First-principles data

r2SCAN's bands fitted to HSE06's (with spin-orbit coupling) run on stannite Cu2CdSiTe4 [I-42m], temperature: 900, bands: hse06, carriers: electrons, doping: 19 finished: electronic band gap used (HSE06 hybrid functional, spin-orbit effects included) = 1.13 eV
r2SCAN's bands fitted to HSE06's (with spin-orbit coupling) run on ZnGa2GeN4 [Pmn21], temperature: 600, bands: hse06, carriers: holes, doping: 19 finished: electronic band gap used (HSE06 hybrid functional, spin-orbit effects included) = 3.24 eV